First-principles data

We ran r2SCAN on the (10-10) surface of ScAlCO (P63mc) (ending in half a plane of Al2O2 over ScC) and found that its calculated gap at face is 1.51 eV. We ran PBEsol+DMFT on Mn3Co3Ni2 (Immm) (+3% biaxial strain in the (100) plane) and found that its largest lasting moment of a d shell in the paramagnet is 3.228 μB and its largest instantaneous moment of a d shell is 3.461 μB. When Ta6Mo5Mn (Immm) is calculated with r2SCAN, the largest atomic moment is 2.94 μB, the magnetisation is 0.00 T, the size of the spin polarisation at Fermi level is 0.00 % and the lead of parallel spins over the best other order is -68 meV per magnetic atom. When Ag3NpI2Br6 (C2/m) is calculated with r2SCAN+U, the volume is 31.9 Å³ per atom.